DFT results

Sc$_{2}$GeO$_{5}$ (C2/c, monoclinic); r²SCAN; Ge–O nearest-neighbor distance 1.74 Å; Sc–O nearest-neighbor distance 2.04 Å
strontium phosphide (SrP$_{2}$) (P2$_{1}$/m, monoclinic); r²SCAN; nearest-neighbour spacing d(P–P) 2.24 Å; Sr–P nearest-neighbor distance 3.07 Å
VTeI (P2$_{1}$/m, monoclinic); r2SCAN+rVV10; V–Te nearest-neighbor distance 2.63 Å; V–I nearest-neighbor distance 2.85 Å
SrAcAsSe (R3m); r2SCAN+rVV10; Ac–As nearest-neighbor distance 3.10 Å; Sr–As nearest-neighbor distance 3.17 Å; Sr–Se nearest-neighbor distance 3.21 Å
Ba$_{2}$Pd$_{6}$SiAs (R-3m, rhombohedral); r²SCAN; Pd–Si nearest-neighbor distance 2.42 Å; Pd–As nearest-neighbor distance 2.47 Å; Ba–Pd nearest-neighbor distance 3.25 Å
intermetallic Mg$_{6}$GaBi (Amm2, orthorhombic); r²SCAN; Mg–Ga nearest-neighbor distance 2.93 Å; nearest-neighbour spacing d(Mg–Mg) 3.03 Å; Mg–Bi nearest-neighbor distance 3.10 Å
Bi$_{2}$TeO$_{6}$ (Cmce, orthorhombic); r²SCAN; Te–O nearest-neighbor distance 1.87 Å; Bi–O nearest-neighbor distance 2.24 Å
ScPd9Bi2 (P4/mmm); r²SCAN; nearest-neighbour spacing d(Pd–Pd) 2.80 Å; Sc–Pd nearest-neighbor distance 2.80 Å; Pd–Bi nearest-neighbor distance 2.87 Å
lithium copper iron oxide (LiCuFeO$_{4}$) (Imma, orthorhombic); r2SCAN+U; Cu–O nearest-neighbor distance 1.84 Å; Fe–O nearest-neighbor distance 1.85 Å; Li–O nearest-neighbor distance 1.97 Å
intermetallic RuCuAl (Cmmm, orthorhombic); r²SCAN; Ru–Cu nearest-neighbor distance 2.52 Å; nearest-neighbour spacing d(Cu–Cu) 2.53 Å; Ru–Al nearest-neighbor distance 2.53 Å
Sn$_{2}$ClF$_{3}$ (P2$_{1}$/m, monoclinic); r2SCAN+rVV10; Sn–F nearest-neighbor distance 2.11 Å; Sn–Cl nearest-neighbor distance 2.88 Å
strontium europium uranium oxide (SrEu$_{2}$UO$_{6}$) (P2$_{1}$/c, monoclinic); r²SCAN; U–O nearest-neighbor distance 2.11 Å; Eu–O nearest-neighbor distance 2.37 Å; Sr–O nearest-neighbor distance 2.42 Å
cobalt zinc germanide (Co$_{4}$ZnGe$_{2}$) (R-3m, rhombohedral); r²SCAN; Co–Ge nearest-neighbor distance 2.31 Å; Co–Zn nearest-neighbor distance 2.41 Å
CsCl-type CsI (Pm-3m); r2SCAN+rVV10; Cs–I nearest-neighbor distance 3.93 Å
Rb3Co2Br8 (R-3m); r2SCAN+U+rVV10; Co–Br nearest-neighbor distance 2.37 Å; Rb–Br nearest-neighbor distance 3.30 Å
copper zinc fluoride (CuZn$_{2}$F$_{6}$) (P4$_{2}$/mnm, tetragonal); r2SCAN+U; Cu–F nearest-neighbor distance 1.92 Å; Zn–F nearest-neighbor distance 1.96 Å